Calculated properties

1. K$_2$NiTe$_2$ (Immm): r2SCAN+rVV10 ρ$_{calc}$ 4.27 g/cm³, formation energy with respect to competing phases 36 meV atom⁻¹, cohesive energy E$_c$ 3.14 eV/atom
2. Br$_3$CsI$_3$ (P1): r2SCAN+rVV10 ρ$_{calc}$ 4.32 g/cm³, formation energy with respect to competing phases 52 meV atom⁻¹, cohesive energy E$_c$ 1.99 eV/atom
3. Cd1 Mo1 O6 Te1 (P-42₁m): r2SCAN+rVV10 ρ$_{calc}$ 5.76 g/cm³, formation energy with respect to competing phases 9 meV atom⁻¹, cohesive energy E$_c$ 4.67 eV/atom [observed: density 5.59 g/cm³ (tetragonal, directly measured density)]
4. B$_2$Rh$_3$Zr (P6/mmm): DFT (r2SCAN) ρ$_{calc}$ 9.28 g/cm³, formation energy with respect to competing phases 85 meV atom⁻¹, cohesive energy E$_c$ 6.41 eV/atom, electronic DOS g(E$_F$) 0.38 per eV per atom
5. double perovskite Ba$_2$BiLuO$_6$: DFT-PBE ρ$_{calc}$ 7.84 g/cm³, formation energy with respect to competing phases 7 meV atom⁻¹, cohesive energy E$_c$ 5.32 eV/atom
6. cubic perovskite RbHgF3 (Pm-3m): DFT (r2SCAN) ρ$_{calc}$ 6.09 g/cm³, formation energy with respect to competing phases 11 meV atom⁻¹, cohesive energy E$_c$ 2.93 eV/atom
7. MoTi (Pm$\bar{3}$m): DFT (r2SCAN) ρ$_{calc}$ 7.62 g/cm³, cohesive energy E$_c$ 5.16 eV/atom, electronic DOS g(E$_F$) 1.81 per eV per atom
8. Cd$_2$O$_7$Si$_2$Zn (P$\bar{4}$2$_1$m): DFT (r2SCAN) ρ$_{calc}$ 5.13 g/cm³, formation energy with respect to competing phases 70 meV atom⁻¹, cohesive energy E$_c$ 4.92 eV/atom